Computed values

According to r2SCAN with HSE06 band edges, a Mg-on-Ca antisite defect (Mg_{Ca}) in Ca2MgO3 [P-3m1] (in the growth that favours it most) has a defect formation energy at the valence band maximum (q = 0) of 0.28 eV.

At the r2SCAN with HSE06 band edges level, interstitial H in Si5O(PO4)6 [R-3] (in the growth that favours it most) shows a defect formation energy at the valence band maximum (q = +1) of -1.94 eV, a defect formation energy at the valence band maximum (q = 0) of 3.02 eV and a defect formation energy at the valence band maximum (q = -1) of 6.73 eV.

According to r2SCAN+rVV10 with HSE06 band edges, a Cl dopant on a S site (Cl_{S}) in 2H-stannic sulfide [P-3m1] (in the growth that favours it most) (remark: further charges may be stable) has a defect formation energy at the valence band maximum (q = +1) of -1.21 eV.

At the r2SCAN with HSE06 band edges level, a Ge dopant on a B site (Ge_{B}) in triclinic dimagnesium diborate (site 2i at 0.16 0.12 0.83, in the growth that favours it most) (remark: further charges may be stable) shows a defect formation energy at the valence band maximum (q = 0) of 2.81 eV and a defect formation energy at the valence band maximum (q = -1) of 6.60 eV.

At the r2SCAN+rVV10 with HSE06 band edges level, interstitial Ca (Ca_{i}) in CaMg2Bi2 [P-3m1] (in the growth that favours it most) (remark: further charges may be stable) shows a defect formation energy at the valence band maximum (q = +2) of 0.14 eV, a defect formation energy at the valence band maximum (q = +1) of 1.24 eV and a defect formation energy at the valence band maximum (q = 0) of 2.35 eV.

According to r2SCAN+rVV10 with HSE06 band edges, a S-on-Cd antisite defect (S_{Cd}) in ordered Hg0.5Cd0.5S [Pna21] (in the growth that favours it most) (remark: further charges may be stable) has a defect formation energy at the valence band maximum (q = +3) of 0.86 eV, a defect formation energy at the valence band maximum (q = +2) of 0.68 eV, a defect formation energy at the valence band maximum (q = +1) of 1.04 eV and a defect formation energy at the valence band maximum (q = 0) of 1.71 eV.

According to r2SCAN+rVV10 with HSE06 band edges, a P-site vacancy (V_{P}) in SrPTe3 [P21/c] (in the growth that favours it most) has a defect formation energy at the valence band maximum (q = +2) of 0.25 eV, a defect formation energy at the valence band maximum (q = +1) of 0.24 eV, a defect formation energy at the valence band maximum (q = 0) of 1.38 eV and a defect formation energy at the valence band maximum (q = -1) of 2.47 eV.

At the r2SCAN+rVV10 with HSE06 band edges level, a Cl dopant on a S site (Cl_{S}) in arsenic(II) sulfide [Pbcn] (site 8d at 0.13 0.12 0.45, in the growth that favours it most) (remark: further charges may be stable) shows a defect formation energy at the valence band maximum (q = +1) of 0.07 eV, a defect formation energy at the valence band maximum (q = 0) of 1.00 eV and a defect formation energy at the valence band maximum (q = -1) of 1.87 eV.